- BaCoO$_{6}$Te (space group #149): r²SCAN+U largest atomic moment 0.96 μB, magnetisation 0.00 T, lead of parallel spins over the best other order -1 meV per magnetic atom
- AlPtY$_{4}$ (space group #216): r²SCAN permittivity at 633 nm (ε1) 2.3, permittivity at 633 nm (ε2) 19